Calculated properties

Ta2Re7 in P-3m1; DFT-PBEsol; volume of the conventional unit cell: 137.1 Å³; number of atoms in the cell: 9
Ni3Cu2Ge in Cmmm; DFT-r2SCAN; volume of the conventional unit cell (Z = 2): 134.4 Å³
PdSi2 in Cmce; DFT-r2SCAN; volume of the conventional unit cell (Z = 8): 370.3 Å³
Ga2AlN2P in C2; SevenNet-l3i5 (machine-learned potential); volume of the conventional unit cell (Z = 2): 167.9 Å³
KCuHfTe2S in Cmcm; r2SCAN+rVV10; volume of the conventional unit cell (24 atoms): 611.0 Å³
ZnSiAs2 in R3m; SG4; volume of the conventional unit cell (hexagonal axes): 257.8 Å³; number of atoms in the cell: 12
CaB8O6 in R-3m; DFT-r2SCAN; volume of the conventional unit cell (hexagonal axes): 448.2 Å³; number of atoms in the cell: 45
AgCuMgSiS4 in I-4; DFT-r2SCAN; volume of the conventional unit cell (Z = 2): 319.8 Å³; volume per atom: 19.99 Å³
AgAlSeS in I2_12_12_1; DFT-PBEsol; volume of the conventional unit cell: 357.0 Å³; number of atoms in the cell: 16
MgCd2Zn3Se6 in Pmm2; DFT-r2SCAN; volume of the conventional unit cell (Z = 1): 302.9 Å³
MgNiZn2 in F-43m; DFT-r2SCAN; volume of the conventional unit cell: 218.4 Å³; number of formula units Z: 4
HfNiSi in Pnma; DFT-r2SCAN; volume of the conventional unit cell (12 atoms): 173.0 Å³; volume per atom: 14.42 Å³
SnS in P21/m; rev-vdW-DF2; volume of the conventional unit cell (Z = 2): 96.57 Å³; volume per atom: 24.14 Å³
In16O17 in Amm2; DFT-r2SCAN; volume of the conventional unit cell (Z = 2): 1165 Å³
AlB5As6 in P-6m2; DFT (LDA); volume of the conventional unit cell (Z = 1): 227.4 Å³
GeSnSTe in I-4m2; DFT-PBEsol; volume of the conventional unit cell: 400.8 Å³; number of formula units Z: 4
Cu2InGaSe4 in I-42m; DFT (LDA); volume of the conventional unit cell: 357.2 Å³; number of formula units Z: 2
KCo4Se4 in Cmmm; DFT-r2SCAN; volume of the conventional unit cell: 411.8 Å³; number of atoms in the cell: 18
Fe5Ga2Ge in I4/mmm; MACE-MPA-0 (machine-learned potential); volume of the conventional unit cell (Z = 2): 197.5 Å³
Rb2NaMnCl6 in P2_1/c; PBE+U; volume of the conventional unit cell (20 atoms): 569.6 Å³; volume per atom: 28.48 Å³
NiGe3S4 in Pmmm; MACE-MPA-0 (machine-learned potential); volume of the conventional unit cell (8 atoms): 147.1 Å³
BaSrZr2O6 in Imm2; CHGNet 0.3.0+D3(BJ) (machine-learned potential); volume of the conventional unit cell: 292.7 Å³; number of formula units Z: 2
TlTa3O8F2 in Cmmm; DFT-HSE06; volume of the conventional unit cell (Z = 2): 387.2 Å³
Ta2Ru5IrB in P4/nmm; DFT-r2SCAN; volume of the conventional unit cell (Z = 2): 247.1 Å³